Computed values

β-RuTa / AM05 / volume of the conventional unit cell 30.78 Å³ / number of atoms in the cell 2 / volume per atom 15.39 Å³
Au2ZrHf in P4mm / r2SCAN+SOC / unit cell volume 77.99 Å³ / number of atoms in the cell 4
TiScLa2O6 in I4/m / PBEsol (remark: doubtful) / unit cell volume (Z = 2) 248.0 Å³
BiAgP2S6 in P-1 / PBE0 (remark: it relaxed far from the starting structure) / unit cell volume 481.0 Å³ / number of formula units Z 2
Cd2Mg2Te3Se in P-4m2 / r²SCAN / volume of the conventional unit cell 259.7 Å³ / number of formula units Z 1
HgF in I4/mmm / SCAN / unit cell volume (8 atoms) 147.2 Å³
GaAs / GFN1-xTB (tight binding) / cell volume 192.6 Å³ / number of atoms in the cell 8
ZrHfPb2O6 in P4/mmm / PBE / unit cell volume (10 atoms) 145.0 Å³
PtK2As2 in Cmcm / r2SCAN+rVV10 / conventional cell volume 546.0 Å³ / number of atoms in the cell 20 / volume per atom 27.30 Å³
Cu2Ca4S3O3 in C2 / MACE-MPA-0 (machine-learned potential) / cell volume V 412.7 Å³ / number of formula units Z 2
In3B3As4Sb2 in P3m1 / r²SCAN / cell volume 270.8 Å³ / number of formula units Z 1 / volume per atom 22.57 Å³
Fe9Th2Gd in R3m / PET-OMat-S (machine-learned potential) / unit cell volume (hexagonal axes, 36 atoms) 561.1 Å³
TiTaCN in R3m / revPBE / cell volume (hexagonal axes, Z = 3) 128.2 Å³
ZnAg2GeTe4 in I-4 / r²SCAN / unit-cell volume (16 atoms) 488.6 Å³ / volume per atom 30.54 Å³
GeF2 in Pnma / r2SCAN+rVV10 / volume of the unit cell 211.7 Å³ / number of atoms in the cell 12 / volume per atom 17.64 Å³
Zr2ZnAl in Cmmm / r²SCAN / cell volume V 150.4 Å³ / number of formula units Z 2 / volume per atom 18.80 Å³